Calculations on Sr on La's site in hexagonal La2O3 (P-3m1) with HSE06 yield a net spin moment at charge 0 of 1 μ_B and a net spin moment at charge -1 of 0 μ_B.